Simulation summary

[DFT (r2SCAN)] Tl4Nb2S11 (C2), (10-1) surface: specific surface energy = 0.12 J m⁻²
[DFT (r2SCAN)] Nd2Rh4In3 (Cmce), (130) surface: specific surface energy = 1.32 J m⁻²
[DFT (r2SCAN)] Ba2CuHgO4 (P4/mmm), (102) surface: specific surface energy = 0.71 J m⁻²
[DFT (r2SCAN)] TiCrC2 (P63/mmc), (0001) surface, ending in half a plane of Cr over C: specific surface energy = 3.60 J m⁻²
[DFT (r2SCAN)] Ba2MgO3 (C2/c), (041) surface: specific surface energy = 0.73 J m⁻²
[DFT (r2SCAN)] RhZnAl2 (I4/mmm), (114) surface (remark: perhaps lowered by a distortion): specific surface energy = 0.91 J m⁻²
[PET-OMat-S (machine-learned potential)] Hf5MnRh4 (P4/mmm), (110) surface, thickness t = 9.0 Å: specific surface energy = 1.65 J m⁻²
[DFT (r2SCAN)] gamma-Sr3WO6, (13-1) surface (remark: perhaps lowered by a distortion): specific surface energy = 0.98 J m⁻²
[DFT (r2SCAN)] BaCdO2 (Pnma), (011) surface: specific surface energy = 0.86 J m⁻²
[PET-OMat-S (machine-learned potential)] FeCo5 (P-3m1), (10-10) surface, thickness t = 6.8 Å (remark: doubtful: the cells may differ in a second way, such as a distortion that only some of them made, so their differences needn't come from the stated change): specific surface energy = 2.26 J m⁻²
[DFT (r2SCAN)] LiZr3TaN6 (Fdd2), (103) surface: specific surface energy = 1.18 J m⁻²
[r2SCAN+U] NiSnO3 (R-3), (10-17) surface: specific surface energy = 1.19 J m⁻²
[DFT (r2SCAN)] SmHgW2O8 (P-1), (01-1) surface: specific surface energy = 0.56 J m⁻²
[PBEsol+SOC] Ni5Cu (P4/mmm), (110) surface, thickness t = 3.5 Å (remark: doubtful: it includes the strain energy of another functional's geometry): specific surface energy = 2.46 J m⁻²
[DFT (r2SCAN)] Zr6ON2 (Pnnm), (010) surface: specific surface energy = 2.37 J m⁻²
[DFT (r2SCAN)] ScIn3N4 (Cm), (10-1) surface: specific surface energy = 1.50 J m⁻²
[r2SCAN+rVV10] SrPbTi2O6 (I4mm), (001) surface (remark: may be polar): specific surface energy = 1.63 J m⁻²
[DFT (r2SCAN)] SnIrS (P21/c), (100) surface, ending in S over Ir: specific surface energy = 0.68 J m⁻²
[r2SCAN+rVV10] V6MoSe11S3 (R3), (0001) surface: specific surface energy = 0.19 J m⁻²
[DFT (r2SCAN)] MnFe3Co (Cm), (010) surface, thickness t = 3.9 Å: specific surface energy = 2.32 J m⁻²
[HSE03] YbFe4Ge2 (P4_2/mnm), (100) surface, thickness t = 10.6 Å (remark: doubtful: it includes the strain energy of another functional's geometry): specific surface energy = 1.37 J m⁻²
[DFT (r2SCAN)] WRu3 (P63/mmc), (10-11) surface, ending in WRu over 2 Ru: specific surface energy = 3.15 J m⁻²
[r2SCAN+rVV10] As4S4 (C2/c), (101) surface: specific surface energy = 0.18 J m⁻²
[DFT (r2SCAN)] thortveitite (Sc2Si2O7) (C2/m), (20-1) surface: specific surface energy = 1.23 J m⁻²
[DFT (r2SCAN)] SrMgO2 (P3_121), (01-12) surface: specific surface energy = 1.24 J m⁻²
[r2SCAN+rVV10] K3Ge(OH)S3·H2O (P-1), (001) surface: specific surface energy = 0.30 J m⁻²
[DFT (r2SCAN)] GdMg2Cu (Cmcm), (023) surface: specific surface energy = 1.12 J m⁻²
[DFT (r2SCAN)] RbGeOF (Pna2_1), (010) surface: specific surface energy = 0.07 J m⁻²
[r2SCAN+U+rVV10] Ba2FeO3Br (P4/nmm), (001) surface: specific surface energy = 0.18 J m⁻²
[DFT (r2SCAN)] Y5Pt2In4 (Pbam), (401) surface: specific surface energy = 1.17 J m⁻²
[DFT (r2SCAN)] Pt5GeP (P4/mmm), (101) surface: specific surface energy = 0.89 J m⁻²
[DFT (r2SCAN)] Y4Mg3Tl (R-3m), (0001) surface: specific surface energy = 1.13 J m⁻²